Immm CsS(101) on Fd-3m Si(111), fit 3
functional: r2SCAN+rVV10
shortest distance across: 2.19 Å